Simulation summary

Compound  Space group  Theory  Remark  Result
hexagonal CdKSb  P6_3mc  PET-OMat-S (machine-learned potential)  -  cell volume V 243.9 Å³; number of atoms in the cell 6
rhombohedral W2O3 (ditungsten trioxide)  R-3c  r2SCAN meta-GGA  -  cell volume V (hexagonal axes) 317.1 Å³; number of atoms in the cell 30
tetragonal AsInNi5  P4/mmm  SevenNet-0 (machine-learned potential)  -  cell volume V 92.39 Å³; number of formula units Z 1; volume per atom 13.20 Å³
Ge2SSe  R-3m  rev-vdW-DF2  -  conventional cell volume (hexagonal axes) 253.0 Å³; number of formula units Z 3
monoclinic O4TaZr  P2_1/c  DFT (PBEsol)  -  cell volume (12 atoms) 146.6 Å³
rhombohedral CdCo3O4  R-3m  r2SCAN meta-GGA  not the ground state  cell volume V (hexagonal axes) 244.7 Å³; number of formula units Z 3
tetragonal Cr4N4Na  I4/m  r2SCAN meta-GGA  -  unit-cell volume (18 atoms) 187.6 Å³
1T-SnSe2  P-3m1  r2SCAN+rVV10  -  unit cell volume 78.92 Å³; number of atoms in the cell 3
orthorhombic AlBCs2S4  Fddd  r2SCAN+rVV10  -  conventional cell volume 1804 Å³; number of atoms in the cell 64
orthorhombic Ni2Y2Zn  Immm  HSE06 hybrid DFT  -  cell volume (10 atoms) 184.8 Å³; volume per atom 18.48 Å³
tetragonal IrPt12Rh2  I4/m  SevenNet-0 (machine-learned potential)  -  volume of the conventional unit cell 464.7 Å³; number of formula units Z 2
rhombohedral CuAlS2 (copper aluminum sulfide)  R-3m  DFT (PBEsol)  -  volume of the unit cell (hexagonal axes) 218.9 Å³; number of atoms in the cell 12
NiAl2  Immm  DFT (PBEsol)  -  unit cell volume 78.82 Å³; number of formula units Z 2
cubic lead hafnium oxide  Pm-3m  r2SCAN meta-GGA  -  cell volume (5 atoms) 69.86 Å³
tetragonal Ag2LiO4V  I-4  r2SCAN meta-GGA  -  conventional cell volume 210.1 Å³; number of atoms in the cell 16
orthorhombic Al3NiPtRh  Cmmm  r2SCAN meta-GGA  -  volume of the conventional unit cell (24 atoms) 315.0 Å³